Calculated properties

[r2SCAN+SOC] Ba6Ge2NF [P2_1/c, No. 14] (remark: The undoped crystal's own electrons and holes change the coefficient by 10 μV/K or more up to 10¹⁸ per cm³ at 600 K and up to 10¹⁹ at 900 K, and the second set's often at heavier doping and lower temperature too. Those values hang on the gap, and on giving electrons and holes the same relaxation time. r2SCAN usually makes a gap too narrow. HSE06 gives these bands a gap of 0.78 eV): thermoelectric power of the undoped crystal at 300 K = -140 μV K⁻¹, thermoelectric power of the undoped crystal at 600 K = -40 μV K⁻¹, thermoelectric power of the undoped crystal at 900 K = -20 μV K⁻¹
[r2SCAN+rVV10] TlYSiS4 [P2_1/m, No. 11]: average Bader volume per Tl atom = 30.1 Å³, average Bader volume per Y atom = 14.7 Å³, average Bader volume per Si atom = 5.3 Å³, average Bader volume per S atom = 29.5 Å³